SnSb2Te4 in R-3m, v_Sb^0 center / r²SCAN+rVV10 / ΔM_tot per vacancy 0.00 Bohr magnetons
Fe4Al3 in I4/mmm, v_Fe^0 center / DFT-r2SCAN / ΔM_tot per vacancy 2.07 Bohr magnetons
Be3TaN3 in P63/mmc, v_N^0 center / DFT-r2SCAN / ΔM_tot per vacancy 0.00 Bohr magnetons